{"compound": "monoclinic Tl2S", "space_group": "#12", "lab value": "Tl2S (R-3): band gap 1.2 eV", "method": "HSE06 hybrid DFT", "calculated smallest direct gap [eV]": 0.887}
{"compound": "Be3Hg3SeTe5", "space_group": "P3m1", "system": "+2% uniaxial strain along [0001], other dimensions held", "method": "MN12-SX", "calculated smallest direct gap [eV]": 0.242}
{"compound": "rhombohedral ordered In0.25Al0.75As0.5Sb0.5(11-20) surface", "space_group": "#160", "system": "8.5 Å thick film", "method": "HSE06 hybrid DFT", "calculated smallest direct gap [eV]": 1.875}
{"compound": "orthorhombic BiSbS3", "space_group": "#31", "method": "HSE06+D3(BJ)", "calculated smallest direct gap [eV]": 1.925}
{"compound": "rhombohedral In2Ga5As7", "space_group": "#160", "method": "HSE06 hybrid DFT", "calculated smallest direct gap [eV]": 0.689}
{"compound": "triclinic C3H3N3S3", "space_group": "#2", "system": "pressure: 1 GPa", "method": "rVV10", "calculated smallest direct gap [eV]": 1.863}
{"compound": "tetragonal BiOI", "space_group": "#129", "lab value": "smallest direct gap 1.94 eV (298 K, optical absorption)", "method": "LDA (VWN)", "calculated smallest direct gap [eV]": 1.720}
{"compound": "rhombohedral ordered MgS0.5Se0.5", "space_group": "#166", "system": "(0001) biaxial strain, ε = +0.5%", "method": "evGW0@r2SCAN", "calculated smallest direct gap [eV]": 4.456}